DFT results

compound  space group  case  method  remark  result
PtAsP  P213  -  r2SCAN with spin–orbit coupling  The undoped crystal's own electrons and holes change the coefficient by 10 μV/K or more up to 10¹⁸ per cm³ at 900 K, and the second set's often at heavier doping and lower temperature too. Those values hang on the gap, and on giving electrons and holes the same relaxation time. r2SCAN usually makes a gap too narrow. HSE06 gives these bands a gap of 1.10 eV  equilibrium electron-hole pair density of the undoped crystal at 600 K 2.4e+16 per cm³; equilibrium electron-hole pair density of the undoped crystal at 900 K 8.2e+17 per cm³
V₅Ru₂  No. 12  recoil-free γ-ray resonance absorption by ruthenium-99  r2SCAN  -  Ru Mössbauer isomer shift with respect to ruthenium metal 0.18 mm/s; ruthenium nuclear quadrupole coupling e²Qq 0.25 mm/s; zz component of the Ru electric-field-gradient tensor in its principal axis system 3.29 ×10²¹ V/m²; quadrupole asymmetry parameter for ruthenium 0.45
KVOF4  P21/c  -  r2SCAN  -  elastic tensor component C11 29.2 GPa; elastic tensor component C12 14.6 GPa; elastic tensor component C13 13.2 GPa; elastic tensor component C22 35.8 GPa; elastic tensor component C23 8.7 GPa; elastic tensor component C33 55.4 GPa
CsPuSnCl₆  No. 5  -  r2SCAN+rVV10  -  spontaneous magnetization 0.18 T
ScNb₃(PO₄)₆  No. 146  positive charge carriers (holes)  HSE06 with spin–orbit coupling  The holes are so heavy that they may hop rather than move in bands, which the calculation assumes  S at carrier concentration 1e+18 cm⁻³ and T = 600 K 803 μV K⁻¹; S at carrier concentration 1e+19 cm⁻³ and T = 600 K 605 μV K⁻¹; S at carrier concentration 1e+20 cm⁻³ and T = 600 K 406 μV K⁻¹; S at carrier concentration 1e+21 cm⁻³ and T = 600 K 205 μV K⁻¹
Ti₄CoSi  No. 124  -  r2SCAN  -  energy of cohesion 5.09 eV/atom; calculated density 5.10 g/cc
RbKCaSnO₄  No. 10  under biaxial strain of +3% in the (001) plane, other dimensions fixed  r2SCAN  -  εs 13.2
amorphous Zr50Bi40Ti10 oxide  -  -  r2SCAN+rVV10  a learned potential made the glass  mass density (ρ) 6.81 g/cc
Mg₆CoO₈  No. 225  -  r2SCAN+U  -  zz component of the Mg electric-field-gradient tensor in its principal axis system 0.74 ×10²¹ V/m²; quadrupole asymmetry parameter for magnesium 0.39; absolute value of eQV_zz/h at the magnesium nucleus 3.54 MHz; maximum magnesium nuclear quadrupole resonance (NQR) frequency 1.03 MHz; zz component of the Co electric-field-gradient tensor in its principal axis system 15.6 ×10²¹ V/m²; quadrupole asymmetry parameter for cobalt 0.00
RhPd4Pt4  I4/mmm  -  r2SCAN  -  NN Pt–Pt separation 2.75 Å; nearest-neighbour Rh–Pd distance 2.76 Å
Zn₃Al  No. 187  -  LDA  -  minimum optical phonon frequency ω_min at the Γ point (imaginary modes negative) 40.89 1/cm
RuPtP  No. 62  -  r2SCAN  -  average volume per atom 14.5 A^3/atom
Fm-3m Ba2MgWO6(110) on F-43m ZnSe(110)  -  -  r2SCAN+rVV10  -  ideal work of separation (W_sep) 0.65 J/m^2; shortest interatomic distance across the interface 1.96 Å; interfacial dipole energy -1.15 eV
LaS2  Pnma  As on S's site, site 4c at 0.39 0.25 0.14  DD-RSH-CAM  further charges may be stable  (+/−) level relative to the valence band maximum 0.59 eV; (+/−) level's depth below the conduction band minimum 0.83 eV
La3GaI3  I4132  -  r2SCAN+rVV10  -  elastic tensor component C11 79.7 GPa; elastic tensor component C12 8.3 GPa; elastic tensor component C44 11.3 GPa
CoAl₃O₆  No. 146  V_O⁰  r2SCAN+U  -  vacancy-induced change in total magnetic moment 0.00 μ_B